Computed values

Formula, Space group, Method, 450 nm reflectance [%], 550 nm reflectance [%], 633 nm reflectance [%], 650 nm reflectance [%]
Ca5Pd, Pmma, DFT (r2SCAN), 52, 67, 73, 74
Ba2Ag7In, P-4m2, DFT (r2SCAN), 69, 69, 70, 70
NbO2, C2, DFT (r2SCAN), 18, 23, 21, 22
LaSc2Cu9, P63/mmc, DFT (r2SCAN), 43, 55, 65, 67
Mg2Ni2Al, C2/c, DFT (r2SCAN), 55, 58, 61, 62
BaBiAs, C2/m, r2SCAN+rVV10, 36, 41, 38, 38
Ca3Mg2Ag6, Im-3m, DFT (r2SCAN), 72, 74, 80, 81
LaRhP, I41md, DFT (r2SCAN), 44, 51, 51, 49